## ScCu2NiB in P4/mmm
SevenNet-0 (machine-learned potential) results
conventional cell volume (Z = 1): 64.22 Å³
volume per atom: 12.84 Å³

## bixbyite Ni2O3
r2SCAN+U results
volume of the unit cell (Z = 16): 756.0 Å³

## CsCl-type MgPd
DFT (PBEsol) results
volume of the unit cell: 30.99 Å³
number of formula units Z: 1

## Fe3Sn2Pb in P-6m2
HSE06 hybrid DFT results
cell volume: 120.6 Å³
number of formula units Z: 1